1. trigonal Ba6PtRu2O12Cl2 (No. 164): HSE06 hybrid DFT computed band gap 2.64 eV
2. Zr4AuSnC2 (P-6m2): BEEF-vdW computed band gap 0.00 eV
3. tetragonal Zn4S2SeTe (No. 123): HLE17 computed band gap 0.00 eV
4. Ba3YU2O9 (Cm): HSE06 hybrid DFT computed band gap 2.21 eV
5. KAuSe (Cmcm): optB86b-vdW computed band gap 1.81 eV
6. tetragonal CaAg2Au4 intermetallic (No. 139): r2SCAN meta-GGA computed band gap 0.00 eV
7. NaTl2InI4 (P2/m): HSE06 hybrid DFT computed band gap 1.92 eV
8. rhombohedral Ca4N2BrI (No. 166): SCAN computed band gap 2.73 eV
9. TiNiPb (Cmcm): PBEsol+DMFT computed band gap 0.00 eV
10. Bi2TeS2 (R-3m): r2SCAN+rVV10 computed band gap 1.40 eV
11. Ti2WGa (Fm-3m): r2SCAN meta-GGA computed band gap 0.00 eV
12. monoclinic Cm2SeCl4 (No. 15): HSE06 hybrid DFT computed band gap 4.17 eV
13. orthorhombic zinc(II) oxide (ZnO) (No. 62), (001) slab, 5.2 Å film: HSE06 hybrid DFT computed band gap 3.14 eV [experiment: bulk ZnO (phase not stated): band gap = 3.37 eV (intrinsic ZnO)]
14. orthorhombic PbClI (No. 62): GW (G0W0@PBE) computed band gap 3.45 eV
15. hexagonal Ta3Ru3GeSi2 (No. 189): N12 computed band gap 0.00 eV
16. Mg2PdF6 (P-31m): HSE06 hybrid DFT computed band gap 4.50 eV
17. monoclinic CsKLi2ZrTe4 (No. 3): DD-RSH-CAM computed band gap 3.11 eV
18. triclinic C6H18MnN4Se3Sn (No. 2): HSE06 hybrid DFT computed band gap 2.51 eV
19. Sc3Ag (Immm): r2SCAN meta-GGA computed band gap 0.00 eV
20. orthorhombic TiGeSeTe3 (No. 36): HSE06+D3(BJ) computed band gap 0.90 eV
21. Cu2Au5In (I4/mmm): r2SCAN meta-GGA computed band gap 0.00 eV
22. rhombohedral iron gallium nitride (Fe3GaN) (No. 166): HSE06 hybrid DFT computed band gap 0.00 eV
23. Cs3Na3CdBr8 (R-3m): HSE06 hybrid DFT computed band gap 4.48 eV
24. cubic bismuth platinum selenide (BiPtSe) (No. 198): HSE06 hybrid DFT computed band gap 0.00 eV [experiment: BiPtSe (pyrite type): band gap = 0 eV (a metal, no gap)]